Computed values

N12 run on trigonal Al₂C₂NbZr₃ [P3m1, #156] finished: unit cell volume (Z = 1) = 128.9 Å³
r2SCAN run on monoclinic As₂BiCa₄Mg₂Sb [Cm, #8] finished: volume of the unit cell = 568.1 Å³, number of atoms in the cell = 20
MACE-MPA-0+D3(BJ) (machine-learned potential) run on orthorhombic F₄Pd [Fdd2, #43] finished: cell volume V (Z = 8) = 539.0 Å³
MACE-MPA-0 (machine-learned potential) run on trigonal Ba₃Nb₂O₉Zr [P3̄m1, #164] finished: unit cell volume (Z = 1) = 220.2 Å³
PET-OMAD-S (machine-learned potential) run on WO3 [Pm-3m] finished: unit cell volume (Z = 1) = 55.13 Å³
r2SCAN+U run on double perovskite La₂MnO₆Ti finished: unit cell volume (Z = 2) = 255.8 Å³, volume per atom = 12.79 Å³
PBEsol run on rhombohedral CuLaO₂ [R3̄m, #166] finished: cell volume (hexagonal axes, Z = 3) = 157.9 Å³
HSE06+D3(BJ) run on beta-O₂Se finished: unit cell volume = 168.8 Å³, number of formula units Z = 4
r2SCAN run on hexagonal CuGa₂Hf₆ [P6̄2m, #189] finished: volume of the conventional unit cell (Z = 1) = 174.4 Å³
LDA run on simple cubic Sn finished: volume of the unit cell (1 atom) = 26.95 Å³, volume per atom = 26.95 Å³
HSE06 run on monoclinic Ca₂Fe₂GaLaO₈ [Pm, #6] finished: volume of the conventional unit cell = 341.3 Å³, number of formula units Z = 2
r2SCAN run on MgZn5S3Te3 [P31m] finished: conventional cell volume (Z = 1) = 295.5 Å³, volume per atom = 24.62 Å³
PBEsol run on LiNbO3-type LiO₃Ta finished: unit cell volume (hexagonal axes, Z = 6) = 315.4 Å³, volume per atom = 10.51 Å³
r2SCAN run on monoclinic Cu₄Mn₆O₁₅S₄Sr₈ [C2/m, #12] finished: volume of the unit cell (74 atoms) = 1033 Å³, volume per atom = 13.96 Å³
HISS run on orthorhombic BaMgSb₂Sr [Cmc2₁, #36] finished: cell volume V = 717.0 Å³, number of atoms in the cell = 20, volume per atom = 35.85 Å³
r2SCAN+U+rVV10 run on orthorhombic F₈MoTi [Cmmm, #65] finished: cell volume (Z = 2) = 242.4 Å³
PBE run on rhombohedral TaW₄ [R3̄m, #166] finished: cell volume V (hexagonal axes) = 245.3 Å³, number of atoms in the cell = 15
PET-OMAD-S (machine-learned potential) run on tetragonal Ag₂BePbTe₄ [I4̄2m, #121] finished: unit-cell volume = 483.2 Å³, number of formula units Z = 2
PET-OMAD-S (machine-learned potential) run on HfZrCu2Ga2 [P-3m1] finished: volume of the conventional unit cell = 95.54 Å³, number of formula units Z = 1, volume per atom = 15.92 Å³
PBEsol run on orthorhombic RuSe₃Y₄ [Cmmm, #65] finished: unit-cell volume (Z = 2) = 375.1 Å³, volume per atom = 23.44 Å³
PBE run on orthorhombic HfSi₄Ti₃ [Pmmm, #47] finished: volume of the conventional unit cell = 123.7 Å³, number of formula units Z = 1
r2SCAN run on tetragonal BaNiP₂Rh [I4̄m2, #119] finished: volume of the conventional unit cell (Z = 2) = 193.0 Å³
r2SCAN run on NbW8 [R-3] finished: cell volume (hexagonal axes) = 434.7 Å³, number of formula units Z = 3
r2SCAN+rVV10 run on tetragonal AgAsBr₂Hg₂ [I4̄2d, #122] finished: volume of the conventional unit cell (Z = 4) = 715.0 Å³
r2SCAN+rVV10 run on PtPd2Te3Se3 [R3] finished: conventional cell volume (hexagonal axes, 27 atoms) = 599.3 Å³
PBEsol run on orthorhombic Cu₃Sb [Cmcm, #63] finished: unit cell volume (Z = 4) = 233.0 Å³
LDA run on rhombohedral Hg₂Se₂Te₃Zn₃ [R3m, #160] finished: cell volume V (hexagonal axes) = 828.0 Å³, number of formula units Z = 3, volume per atom = 27.60 Å³
r2SCAN run on monoclinic BO₈Pb₄V [P2₁/c, #14] finished: unit-cell volume = 889.8 Å³, number of formula units Z = 4
r2SCAN run on monoclinic LaO₆Ra₂Ta [C2/m, #12] finished: unit cell volume (20 atoms) = 335.2 Å³, volume per atom = 16.76 Å³
PBEsol run on triclinic Br₃ClCsOV [P1, #1] finished: volume of the conventional unit cell = 209.6 Å³, number of atoms in the cell = 7
r2SCAN run on orthorhombic Cl₂N₂O₄PdRb₂ [Cmce, #64] finished: conventional cell volume (44 atoms) = 901.0 Å³
PBEsol run on orthorhombic FeMgPd₂ [Pmmm, #47] (remark: not the ground state) finished: cell volume V = 57.56 Å³, number of formula units Z = 1